formula  space group  method  total magnetic moment per formula unit [μB]
Na$_3$SnNb$_2$N$_5$  #160  r²SCAN  0.00
CsCo$_4$S$_4$  #65  r²SCAN  5.00